Within DFT (r2SCAN), Ni<sub>2</sub>PtSi (space group I4/mcm, No. 140) is found to have a unit cell volume of 191.2 Å³, a number of formula units Z of 4 and a volume per atom of 11.95 Å³.